DFT results

PET-OMAD-S (machine-learned potential) predicts that Rh3Se8 in R-3 has a cell volume V (hexagonal axes) of 627.2 Å³, a number of formula units Z of 3 and a volume per atom of 19.00 Å³.
GAM predicts that Zn7Cd in Fm-3m has a cell volume V of 541.7 Å³ and a number of formula units Z of 4.